First-principles data

Crystal; Space group; Method; Remark; Magnetic moment [μB/formula unit]
AgMg2GaS4; Pmn2_1; HSE06; -; 0.00
Co3Sn4; C2/m; r2SCAN; -; 0.00
Li3Mg; Pmm2; r2SCAN+rVV10; -; 0.00
Rb4LiSn8TeBr19; P1; HSEsol; -; 0.00
FeBiSbF8; Cm; BEEF-vdW; another spin order may be lower; 4.00
CoGa2O4; Fd-3m; r2SCAN+U+rVV10; -; 0.00
KN3; Pnnm; PBE0; -; 0.00
fluorite CdF2; Fm-3m; r2SCAN; -; 0.00